DFT results

Task: estimate the DFT-r2SCAN result for NbHfSb [Pmmn].
Answer: 5p-projected electron count per Sb site in the occupied bands 3.5 and occupied Sb 5p band center relative to the Fermi level -4.28 eV

Task: estimate the DFT-r2SCAN result for Rb5EuMo4O16 [P2/m].
Answer: 4p-projected electron count per Rb site in the occupied bands 6.0, VBM-referenced center of mass of the occupied Rb 4p partial DOS -8.31 eV, 5d-projected electron count per Eu site in the occupied bands 1.1, VBM-referenced center of mass of the occupied Eu 5d partial DOS -2.70 eV, 4f-projected electron count per Eu site in the occupied bands 6.2 and VBM-referenced center of mass of the occupied Eu 4f partial DOS -0.84 eV

Task: estimate the DFT-r2SCAN result for Zr12Zn3In [P4/mmm].
Answer: 5p-projected electron count per In site in the occupied bands 2.5 and occupied In 5p band center relative to the Fermi level -2.28 eV

Q: What does DFT-r2SCAN give for half-Heusler NiMnAs?
A: The 3d-projected electron count per Mn site in the occupied bands is 5.6, the occupied Mn 3d band center relative to the Fermi level is -2.89 eV, the 3d-projected electron count per Ni site in the occupied bands is 8.9, the occupied Ni 3d band center relative to the Fermi level is -2.34 eV, the 4s-projected electron count per As site in the occupied bands is 1.7 and the occupied As 4s band center relative to the Fermi level is -11.90 eV.

Q: What does DFT-r2SCAN give for NiCo2MgC [P4/mmm]?
A: The 3d-projected electron count per Co site in the occupied bands is 7.8, the occupied Co 3d band center relative to the Fermi level is -2.34 eV, the 3d-projected electron count per Ni site in the occupied bands is 8.8, the occupied Ni 3d band center relative to the Fermi level is -2.09 eV, the 2p-projected electron count per C site in the occupied bands is 3.6 and the occupied C 2p band center relative to the Fermi level is -5.56 eV.

Q: What does DFT-r2SCAN give for Cr4AlAgSe8 [F-43m]?
A: The 4d-projected electron count per Ag site in the occupied bands is 9.8, the VBM-referenced center of mass of the occupied Ag 4d partial DOS is -3.59 eV, the 3p-projected electron count per Al site in the occupied bands is 1.6, the 3d-projected electron count per Cr site in the occupied bands is 4.7, the VBM-referenced center of mass of the occupied Cr 3d partial DOS is -2.06 eV and the 4p-projected electron count per Se site in the occupied bands is 4.7.

Q: What does DFT-r2SCAN give for Ta3MnMg4N8 [R-3m]?
A: The 3d-projected electron count per Mn site in the occupied bands is 5.3, the occupied Mn 3d band center relative to the Fermi level is -3.26 eV, the 5d-projected electron count per Ta site in the occupied bands is 2.9, the occupied Ta 5d band center relative to the Fermi level is -5.42 eV, the 2p-projected electron count per N site in the occupied bands is 4.5 and the occupied N 2p band center relative to the Fermi level is -4.76 eV.

Task: estimate the r2SCAN+rVV10 result for V2CrTe2Se4 [Pc].
Answer: 5p-projected electron count per Te site in the occupied bands 4.2, occupied Te 5p band center relative to the Fermi level -3.01 eV, 4p-projected electron count per Se site in the occupied bands 4.4 and occupied Se 4p band center relative to the Fermi level -2.95 eV

Task: estimate the DFT-r2SCAN result for PtCoGeAs [P3m1].
Answer: 4p-projected electron count per Ge site in the occupied bands 2.7, occupied Ge 4p band center relative to the Fermi level -4.21 eV, 4s-projected electron count per As site in the occupied bands 1.7, occupied As 4s band center relative to the Fermi level -11.93 eV, 4p-projected electron count per As site in the occupied bands 3.5 and occupied As 4p band center relative to the Fermi level -4.58 eV

Task: estimate the r2SCAN+rVV10 result for CrTeS [P3m1].
Answer: 3d-projected electron count per Cr site in the occupied bands 4.9, occupied Cr 3d band center relative to the Fermi level -2.32 eV, 5s-projected electron count per Te site in the occupied bands 1.9, occupied Te 5s band center relative to the Fermi level -11.09 eV, 5p-projected electron count per Te site in the occupied bands 4.2 and occupied Te 5p band center relative to the Fermi level -2.69 eV

Q: What does r2SCAN+U+rVV10 give for TiK5Cl8 [Cmmm]?
A: The 3p-projected electron count per K site in the occupied bands is 6.0, the VBM-referenced center of mass of the occupied K 3p partial DOS is -12.65 eV, the 3d-projected electron count per Ti site in the occupied bands is 2.4, the 3p-projected electron count per Cl site in the occupied bands is 5.7 and the VBM-referenced center of mass of the occupied Cl 3p partial DOS is -2.56 eV.

Task: estimate the r2SCAN+rVV10 result for ZnSrRbBr5 [C2/c].
Answer: 4p-projected electron count per Rb site in the occupied bands 6.0, VBM-referenced center of mass of the occupied Rb 4p partial DOS -8.91 eV, 3d-projected electron count per Zn site in the occupied bands 10, VBM-referenced center of mass of the occupied Zn 3d partial DOS -5.20 eV, 4p-projected electron count per Br site in the occupied bands 5.7 and VBM-referenced center of mass of the occupied Br 4p partial DOS -0.98 eV

Task: estimate the DFT-r2SCAN result for Rb2ScI6O18 [R-3].
Answer: 4p-projected electron count per Rb site in the occupied bands 6.0, occupied Rb 4p band center relative to the Fermi level -7.94 eV, 3d-projected electron count per Sc site in the occupied bands 1.2, occupied Sc 3d band center relative to the Fermi level -3.03 eV, 5p-projected electron count per I site in the occupied bands 2.2 and occupied I 5p band center relative to the Fermi level -4.88 eV